Computed values

formula  symmetry  system  method  harmonic mean of the directional hole effective masses [m0]  strain energy [meV atom⁻¹]  uniaxial stress (tension positive) [GPa]
In$_2$Se$_5$  Cc  under uniaxial strain of -2% in the [100] direction  rev-vdW-DF2  0.972  1.657  -0.953